Simulation summary

We ran dielectric-dependent PBE0 on the a-La₀.₅Mg₀.₅O₀.₉₁N₀.₂₃/GaN insulator-semiconductor interface (remark: a learned potential made the glass) and found that its calculated gate dielectric bandgap is 3.403 eV.
We ran dielectric-dependent PBE0 on the a-La₀.₈Al₀.₂O₁.₅/4H-SiC insulator-semiconductor interface (remark: a learned potential made the glass) and found that its calculated gate dielectric bandgap is 5.49 eV.
When the a-SiO₁.₄₅N₀.₃₆/GaN insulator-semiconductor interface is calculated with dielectric-dependent PBE0 (remark: a learned potential made the glass), the calculated gate dielectric bandgap is 7.398 eV.
We ran dielectric-dependent PBE0 on amorphous Ga0.6Nb0.4O1.9 on 4H-SiC (remark: a learned potential made the glass) and found that its calculated gate dielectric bandgap is 5.676 eV.
When the a-P₀.₈Al₀.₂O₁.₆₇N₀.₄₂/GaN insulator-semiconductor interface is calculated with dielectric-dependent PBE0 (remark: a learned potential made the glass), the calculated gate dielectric bandgap is 8.527 eV.
When the a-Be₀.₈Zr₀.₂O₁.₂/4H-SiC insulator-semiconductor interface is calculated with dielectric-dependent PBE0 (remark: a learned potential made the glass), the calculated gate dielectric bandgap is 7.11 eV.
When the a-Al₂Hf₂O₇/1L-MoS₂ insulator-semiconductor interface is calculated with dielectric-dependent PBE0 (remark: a learned potential made the glass; this method failed its lab check), the calculated gate dielectric bandgap is 6.642 eV.
When the a-AlO₁.₂₉N₀.₁₄/GaAs insulator-semiconductor interface is calculated with dielectric-dependent PBE0 (remark: a learned potential made the glass; this method failed its lab check), the calculated gate dielectric bandgap is 6.479 eV.